Ba<sub>2</sub>Hg<sub>3</sub>Sn [Cm] by r²SCAN → electric field gradient V<sub>zz</sub> at Sn -5.62 ×10²¹ V/m², Sn-site field-gradient asymmetry parameter 0.51
Ba<sub>4</sub>PdO [Cmcm] by r²SCAN → electric field gradient V<sub>zz</sub> at O 0.65 ×10²¹ V/m², O-site field-gradient asymmetry parameter 0.21, size of the O NMR quadrupolar coupling C<sub>Q</sub> 0.401 MHz, highest nuclear quadrupole resonance frequency of oxygen 0.119 MHz
Ba<sub>3</sub>Sr<sub>2</sub>InAl<sub>5</sub> [P-6m2] by r²SCAN → electric field gradient V<sub>zz</sub> at Sr 1.51 ×10²¹ V/m², Sr-site field-gradient asymmetry parameter 0.00, size of the Sr NMR quadrupolar coupling C<sub>Q</sub> 11.1 MHz, highest nuclear quadrupole resonance frequency of strontium 1.85 MHz
Cs2NaZrOF5 [I4mm] by r²SCAN → electric field gradient V<sub>zz</sub> at Cs -4.66 ×10²¹ V/m², Cs-site field-gradient asymmetry parameter 0.95, size of the Cs NMR quadrupolar coupling C<sub>Q</sub> 0.387 MHz, highest nuclear quadrupole resonance frequency of cesium 0.075 MHz, electric field gradient V<sub>zz</sub> at Na -0.67 ×10²¹ V/m², Na-site field-gradient asymmetry parameter 0.00
Mg<sub>10</sub>TiSnO<sub>8</sub>(BO<sub>3</sub>)<sub>4</sub> [C2/m] by r²SCAN → electric field gradient V<sub>zz</sub> at Ti 7.53 ×10²¹ V/m², Ti-site field-gradient asymmetry parameter 0.44, size of the Ti NMR quadrupolar coupling C<sub>Q</sub> 45.0 MHz, highest nuclear quadrupole resonance frequency of titanium 9.44 MHz, electric field gradient V<sub>zz</sub> at Sn 17.5 ×10²¹ V/m², Sn-site field-gradient asymmetry parameter 0.31
Fr<sub>3</sub>BAsP [Cc] by r2SCAN+rVV10 → electric field gradient V<sub>zz</sub> at B -2.76 ×10²¹ V/m², B-site field-gradient asymmetry parameter 0.01, size of the B NMR quadrupolar coupling C<sub>Q</sub> 2.71 MHz, highest nuclear quadrupole resonance frequency of boron 1.36 MHz, electric field gradient V<sub>zz</sub> at As -2.00 ×10²¹ V/m², As-site field-gradient asymmetry parameter 0.85
LaMnF<sub>5</sub> [C2/c] by r2SCAN+U → electric field gradient V<sub>zz</sub> at La -8.19 ×10²¹ V/m², La-site field-gradient asymmetry parameter 0.23, size of the La NMR quadrupolar coupling C<sub>Q</sub> 40.8 MHz, highest nuclear quadrupole resonance frequency of lanthanum 8.70 MHz, electric field gradient V<sub>zz</sub> at Mn 4.19 ×10²¹ V/m², Mn-site field-gradient asymmetry parameter 0.82
C<sub>21</sub>H<sub>16</sub>N<sub>2</sub>O [Cc] by r2SCAN+rVV10 → electric field gradient V<sub>zz</sub> at O -12.7 ×10²¹ V/m², O-site field-gradient asymmetry parameter 0.80, size of the O NMR quadrupolar coupling C<sub>Q</sub> 7.87 MHz, highest nuclear quadrupole resonance frequency of oxygen 2.15 MHz
K<sub>2</sub>SiTe<sub>3</sub>O<sub>12</sub> [R-3m] by r²SCAN → electric field gradient V<sub>zz</sub> at Te -16.3 ×10²¹ V/m², Te-site field-gradient asymmetry parameter 0.12
Pd<sub>4</sub>Au<sub>3</sub>Ge [I4/mmm] by r²SCAN → electric field gradient V<sub>zz</sub> at Pd -5.01 ×10²¹ V/m², Pd-site field-gradient asymmetry parameter 0.60, size of the Pd NMR quadrupolar coupling C<sub>Q</sub> 80.0 MHz, highest nuclear quadrupole resonance frequency of palladium 22.6 MHz, electric field gradient V<sub>zz</sub> at Ge -3.46 ×10²¹ V/m², Ge-site field-gradient asymmetry parameter 0.00
K<sub>2</sub>Tl<sub>2</sub>OsO<sub>6</sub> [C2/m] by r²SCAN → electric field gradient V<sub>zz</sub> at K -2.27 ×10²¹ V/m², K-site field-gradient asymmetry parameter 0.62, size of the K NMR quadrupolar coupling C<sub>Q</sub> 3.32 MHz, highest nuclear quadrupole resonance frequency of potassium 1.76 MHz, electric field gradient V<sub>zz</sub> at Tl 13.7 ×10²¹ V/m²
Ta4AlC2P [P-6m2] by r²SCAN → electric field gradient V<sub>zz</sub> at P -0.34 ×10²¹ V/m², P-site field-gradient asymmetry parameter 0.00